DFT results

At the r²SCAN+rVV10 with HSE06 band edges level, the I-42d AgInS2(110)/I-42d ZnSnAs2(110) interface (remark: not checked against measurements) shows a valence band offset ΔE_v (positive if lower in ZnSnAs2) of -0.93 eV and a conduction band offset ΔE_c (positive if lower in ZnSnAs2) of -0.12 eV.
At the r²SCAN+rVV10 with HSE06 band edges level, the F-43m InSb(110)/Pnma PrScO3(100) interface (remark: 4f levels left out) shows a valence band offset ΔE_v (positive if lower in PrScO3) of 3.37 eV and a conduction band offset ΔE_c (positive if lower in PrScO3) of -2.61 eV.
According to r²SCAN+rVV10 with HSE06 band edges, the P6_3mc CdS(10-10)/P6_3/m Ca5P3O12F(11-20) interface has a valence band offset ΔE_v (positive if lower in Ca5P3O12F) of 1.82 eV and a conduction band offset ΔE_c (positive if lower in Ca5P3O12F) of -3.53 eV.
At the r²SCAN+rVV10 with HSE06 band edges level, the P-3m1 CaMg2Sb2(0001)/Pm-3m TlBr(100) interface shows a valence band offset ΔE_v (positive if lower in TlBr) of 1.84 eV and a conduction band offset ΔE_c (positive if lower in TlBr) of 1.16 eV.